DFT results

GaVO4 (gallium orthovanadate) (Cmcm), antisite vanadium on the Ga sublattice
functional: HSE06 hybrid DFT
double donor level (2+/1+) above E_v: 0.64 eV
double donor level (2+/1+) below E_c: 4.12 eV
donor level (1+/0) above E_v: 2.19 eV
donor level (1+/0) below E_c: 2.58 eV
acceptor level (0/1-) above E_v: 4.00 eV
acceptor level (0/1-) below E_c: 0.76 eV

alpha-trilithium borate, V(B)
functional: HSE06 hybrid DFT
remark: further charges may be stable
transition level (1-/3-) above E_v: 3.82 eV
transition level (1-/3-) below E_c: 3.45 eV

2H-WS2 (P63/mmc), Ti on W's site
functional: r2SCAN meta-GGA
acceptor level (0/1-) above E_v: 0.09 eV
double acceptor level (1-/2-) above E_v: 0.48 eV

titanite (calcium titanosilicate) (C2/c), V(Ca)
functional: DD-RSH-CAM
transition level (1+/1-) above E_v: 2.16 eV
transition level (1+/1-) below E_c: 4.19 eV
double acceptor level (1-/2-) above E_v: 2.58 eV
double acceptor level (1-/2-) below E_c: 3.77 eV

HfZrO4 (hafnium zirconate) (P-4m2), Al(Zr)
functional: HSE06 hybrid DFT
transition level (1+/1-) above E_v: 1.46 eV
transition level (1+/1-) below E_c: 4.49 eV

BaTe (barium monotelluride) (P63/mmc), I(Te)
functional: HSE06 hybrid DFT
donor level (1+/0) above E_v: 1.95 eV
donor level (1+/0) below E_c: 0.06 eV

CaZn(CO3)2 (R-3), V(O)
functional: DD-RSH-CAM
double donor level (2+/1+) above E_v: 4.12 eV
double donor level (2+/1+) below E_c: 4.85 eV
donor level (1+/0) above E_v: 4.32 eV
donor level (1+/0) below E_c: 4.65 eV
acceptor level (0/1-) above E_v: 7.11 eV
acceptor level (0/1-) below E_c: 1.85 eV

Li6NBr3 (Ibca), H(i)
functional: r2SCAN with HSE06 band edges
transition level (1+/1-) above E_v: 2.52 eV
transition level (1+/1-) below E_c: 0.97 eV

AgZn3GaS5 (P1), Zn(Ag), site 1a at 0 0 0
functional: HSE06 hybrid DFT
donor level (1+/0) above E_v: 2.82 eV
donor level (1+/0) below E_c: 0.04 eV

amorphous HfSiO4, Pt(i), mean over sites
functional: HSE06 hybrid DFT
remark: this method failed its lab check; a learned potential made the glass
acceptor level (0/1-) above E_v: 4.56 eV
acceptor level (0/1-) below E_c: 1.38 eV
transition level (2+/0) above E_v: 2.46 eV
transition level (2+/0) below E_c: 3.48 eV

wurtz-stannite Ag2CdGeS4, Cr(Ge)
functional: r2SCAN with HSE06 band edges
donor level (1+/0) above E_v: 0.37 eV
donor level (1+/0) below E_c: 1.38 eV
acceptor level (0/1-) above E_v: 1.47 eV
acceptor level (0/1-) below E_c: 0.28 eV

Sr2MgH6 (P-3m1), interstitial H
functional: HSE06 hybrid DFT
transition level (1+/1-) above E_v: 2.48 eV
transition level (1+/1-) below E_c: 1.24 eV